At the r2SCAN level, L12 AlCo3 shows an energy above the convex hull of 107 meV atom⁻¹, a cohesion energy of 4.60 eV/atom, an electronic density of states at the Fermi level N(EF) of 0.56 per eV per atom, an unrenormalized Sommerfeld coefficient γ0 of 5.32 mJ/(mol K²) and a mass per unit volume of 7.34 g cm⁻³.
According to PBEsol+DMFT, Cd2LaRh (space group Cmcm) (uniaxial [010] strain of +2%) has a Sommerfeld constant of 5.772 mJ/(mol K²).